| formula | space group | system | theory | result |
|---|---|---|---|---|
| monoclinic C6H8Cl2O4Pb2 | P21/c, monoclinic | (010) slab, terminated by Cl over Pb, from the bulk band edges | HSE | surface ionization potential 7.9 eV |
| tetragonal La2O2Te (103) grown on tetragonal CdZnTe2 (112) [zincblende (110)] | - | - | r2SCAN+rVV10 with HSE06 band edges | ΔE_v (La2O2Te relative to CdZnTe2) -0.24 eV; ΔE_c (La2O2Te relative to CdZnTe2) 0.84 eV |
| tetragonal CuZn2AlSe4 | I-42m, tetragonal | holes | r2SCAN with spin–orbit coupling | Seebeck coefficient α for a doping density of 1e+18/cm³ at room temperature 514 μV K⁻¹; Seebeck coefficient α for a doping density of 1e+19/cm³ at room temperature 324 μV K⁻¹; Seebeck coefficient α for a doping density of 1e+20/cm³ at room temperature 174 μV K⁻¹; Seebeck coefficient α for a doping density of 1e+21/cm³ at room temperature 86 μV K⁻¹ |
| monoclinic Lu2Mo3O12 | C2/c, monoclinic | - | r²SCAN | calculated energy gap 3.5 eV |
| monoclinic K2Na4Ge2O7 | P21, monoclinic | - | HSE | calculated lowest direct bandgap 4.92 eV; calculated band-gap energy (incl. SOC) 4.87 eV |
| MgPd3P | - | (010) slab, around 8 Å in thickness, indices relative to the ordered structure's axes | r²SCAN | work function φ 4.5 eV |
| tetragonal K2YbCdAs2 | P-4m2, tetragonal | - | r2SCAN+rVV10 | K/μ 1.79; v_l 3.28 km s⁻¹; shear wave velocity 1.86 km s⁻¹; average sound velocity 2.06 km s⁻¹; θ_Debye 201 K; minimal lattice thermal conductivity (k_min) 0.41 W/(m·K) |
| cubic Am2Sn2O7 | Fd-3m, cubic | - | r²SCAN | electron band mass 5.20 m_0 |